DFT results

| Compound | Symmetry | System | Method | Result | measured |
|---|---|---|---|---|---|
| cubic NaPtGa2 | Fm-3m | - | DFT (PBEsol) | logarithmic mean energy of the phonons that couple 11.3 meV; London penetration depth without defects 38 nm; coherence length without defects 1464 nm; product of λ and the phonons' mean square energy 90 meV² | - |
| cubic NaCrSe2 | Fd-3m | - | DFT (PBE) | density 4.67 g/cm³; energy above competing phases 26 meV/atom; cohesive energy 3.39 eV/atom | - |
| BeSe | P63/mmc | - | DFT (r2SCAN) | net moment 0.0 μB/atom | - |
| NiAs-type magnesium selenide | - | - | revTPSS | volume 21 Å³/atom | - |
| LiInW2O8 | C2/c | - | DFT (r2SCAN) | density 7.41 g/cm³; energy above competing phases -37 meV/atom; cohesive energy 5.84 eV/atom | density = 7.42 g/cm³ (X-ray density, X-ray diffraction) |
| tetragonal ordered PdCd0.5Zn0.5 | I4/mmm | - | DFT (r2SCAN) | phonon-limited resistivity at 300 K along the best direction 2.54 μΩ cm; ratio of the highest to the lowest resistivity by direction 1.92; phonon-limited resistivity at 77 K by Ziman's formula in r2SCAN 0.71 μΩ cm; rise of the phonon-limited resistivity with temperature at 300 K in r2SCAN 0.35 % per K; Drude lifetime of the electrons at 300 K in r2SCAN 24.8 fs; plasma energy in r2SCAN 7.27 eV | - |
| tetragonal InAl2P2As | I-4m2 | (001)-plane biaxial strain: +1.5% | DFT (PBEsol) | lowest optical phonon at the zone centre (negative if imaginary) 78.53 cm⁻¹; mean lattice thermal conductivity at 300 K 24.96 W/(m K); lattice thermal conductivity across the c axis at 300 K 29.50 W/(m K); mean lattice thermal conductivity at 300 K with a single isotope of each element 25.02 W/(m K) | - |
| cubic LiCa3N | Pm-3m | - | r2SCAN+rVV10 | density 1.91 g/cm³; cohesive energy 3.10 eV/atom; states at Fermi level 0.694 per eV per atom | - |